DFT results

Compound & Theory & Remark & Refractive index at 633 nm \\
\hline
amorphous Zn-In-Sn-O (cation ratio Zn:In:Sn = 65:25:10) & r²SCAN with HSE06's shift & a learned potential made the glass & 2.133 \\
amorphous Sn40Zn28In27Ge5 oxide & r²SCAN with HSE06's shift & a learned potential made the glass & 2.078 \\
amorphous B–C–N (75 at.% B, 9 at.% C and 16 at.% N, 2.434 g/cm3) & r²SCAN with HSE06's shift & a learned potential made the glass; this method failed a lab check: refractive index & 2.959 \\
amorphous InGeZrOx (In:Ge:Zr = 70:24:6) & r²SCAN with HSE06's shift & a learned potential made the glass & 2.028 \\
amorphous GaZnOx (Ga:Zn = 52:48) & r²SCAN with HSE06's shift & a learned potential made the glass & 1.926 \\
amorphous In-Sn-Zn-O (cation ratio In:Sn:Zn = 41:32:27) & r²SCAN with HSE06's shift & a learned potential made the glass & 2.108 \\
amorphous Si0.802N0.198:H (19 at.% H, 2.004 g/cm3) & r²SCAN with HSE06's shift & a learned potential made the glass; this method failed a lab check: refractive index & 3.331 \\
amorphous Ga/Sn-doped In2O3 (17 cation % Ga and 5 cation % Sn) & r²SCAN with HSE06's shift & a learned potential made the glass & 2.107 \\
amorphous In33Zn29Ga25Sn13 oxide & r²SCAN with HSE06's shift & a learned potential made the glass & 2.047 \\
amorphous Zn-In-O (cation ratio Zn:In = 60:40) & r²SCAN with HSE06's shift & a learned potential made the glass & 2.146 \\